Calculated properties

crystal, space group, functional, result
rhombohedral RuSiP3O11, R-3c, DFT-r2SCAN, rms thermal displacement of Ru atoms parallel to c at 298 K 0.064 Å; square root of the mean-square displacement (MSD) of Ru along an axis normal to c at 298 K 0.066 Å; rms thermal displacement of Si atoms parallel to c at 298 K 0.071 Å; square root of the mean-square displacement (MSD) of Si along an axis normal to c at 298 K 0.074 Å; rms thermal displacement of P atoms parallel to c at 298 K 0.073 Å; square root of the mean-square displacement (MSD) of P along an axis normal to c at 298 K 0.073 Å
rhombohedral Y2CSe, R-3m, DFT-r2SCAN, rms thermal displacement of Y atoms parallel to c at 298 K 0.067 Å; square root of the mean-square displacement (MSD) of Y along an axis normal to c at 298 K 0.071 Å; rms thermal displacement of C atoms parallel to c at 298 K 0.082 Å; square root of the mean-square displacement (MSD) of C along an axis normal to c at 298 K 0.083 Å; rms thermal displacement of Se atoms parallel to c at 298 K 0.069 Å; square root of the mean-square displacement (MSD) of Se along an axis normal to c at 298 K 0.074 Å